Computed values

| Crystal | Space group | Method | Result |
|---|---|---|---|
| TiF₄ | Pnma, no. 62 | r²SCAN+rVV10 | m*_DOS (electrons) 12 mₑ; Nc at 300 K 1e+21 per cm³; energy separation to the next conduction band 0.00 eV; mh* 46 mₑ; density of states effective mass of holes 22 mₑ; Nv at 300 K 2.6e+21 per cm³ |
| Na₂LaNdSe₄ | P2/m, no. 10 | r²SCAN+rVV10 | m*_DOS (electrons) 0.87 mₑ; Nc at 300 K 2e+19 per cm³; energy separation to the next conduction band 0.04 eV; mh* 1.2 mₑ; density of states effective mass of holes 3.4 mₑ; Nv at 300 K 1.6e+20 per cm³ |
| MgTa2S4 | Imm2 | r²SCAN | m*_DOS (electrons) 1.4 mₑ; Nc at 300 K 4.4e+19 per cm³; energy separation to the next conduction band 0.82 eV; mh* 0.57 mₑ; density of states effective mass of holes 0.60 mₑ; Nv at 300 K 1.2e+19 per cm³ |
| Tl₂MoO₂F₄ | Ama2, no. 40 | r²SCAN | m*_DOS (electrons) 6.2 mₑ; Nc at 300 K 3.9e+20 per cm³; energy separation to the next conduction band 0.02 eV; mh* 2.2 mₑ; density of states effective mass of holes 6.9 mₑ; Nv at 300 K 4.6e+20 per cm³ |
| C₁₄H₁₄N₄O₃ | P1̄, no. 2 | r²SCAN+rVV10 | m*_DOS (electrons) 12 mₑ; Nc at 300 K 1.1e+21 per cm³; energy separation to the next conduction band 0.00 eV; mh* 12 mₑ; density of states effective mass of holes 7.1 mₑ; Nv at 300 K 4.8e+20 per cm³ |
| Cs₂PbCuF₆ | Fm3̄m, no. 225 | r²SCAN | m*_DOS (electrons) 2.7 mₑ; Nc at 300 K 1.1e+20 per cm³; separation between the lowest conduction band and the next one of the same spin 3.23 eV; mh* 1.1 mₑ; density of states effective mass of holes 1.9 mₑ; Nv at 300 K 6.7e+19 per cm³ |
| K₂YNpSe₄ | P2/m, no. 10 | r²SCAN+rVV10 | m*_DOS (electrons) 0.72 mₑ; Nc at 300 K 1.5e+19 per cm³; separation between the lowest conduction band and the next one of the same spin 0.00 eV; energy separation to the opposite-spin conduction band minimum 0.23 eV; mh* 0.89 mₑ; density of states effective mass of holes 1.7 mₑ |
| CsTlAl₂Cl₈ | R3̄, no. 148 | r²SCAN+rVV10 | m*_DOS (electrons) 0.69 mₑ; Nc at 300 K 1.4e+19 per cm³; energy separation to the next conduction band 0.65 eV; mh* 5.6 mₑ; density of states effective mass of holes 12 mₑ; Nv at 300 K 1.1e+21 per cm³ |
| Cs₂PdBr₂F₂ | Pmm2, no. 25 | r²SCAN+rVV10 | m*_DOS (electrons) 2.3 mₑ; Nc at 300 K 9e+19 per cm³; energy separation to the next conduction band 3.55 eV; mh* 5.2 mₑ; density of states effective mass of holes 7.3 mₑ; Nv at 300 K 4.9e+20 per cm³ |
| Rb3Ca2US6 | C2/m | r²SCAN+rVV10 | m*_DOS (electrons) 7.8 mₑ; Nc at 300 K 5.4e+20 per cm³; separation between the lowest conduction band and the next one of the same spin 0.00 eV; energy separation to the opposite-spin conduction band minimum 0.40 eV; density of states effective mass of holes 23 mₑ; Nv at 300 K 2.8e+21 per cm³ |
| Cs₂TlHCl₆ | I4mm, no. 107 | r²SCAN+rVV10 | m*_DOS (electrons) 0.61 mₑ; Nc at 300 K 1.2e+19 per cm³; energy separation to the next conduction band 3.71 eV; mh* 2.9 mₑ; density of states effective mass of holes 9.5 mₑ; Nv at 300 K 7.3e+20 per cm³ |
| MgRhF₅ | C2/c, no. 15 | r²SCAN | m*_DOS (electrons) 8.1 mₑ; Nc at 300 K 5.8e+20 per cm³; energy separation to the next conduction band 0.86 eV; mh* 5.8 mₑ; density of states effective mass of holes 15 mₑ; Nv at 300 K 1.5e+21 per cm³ |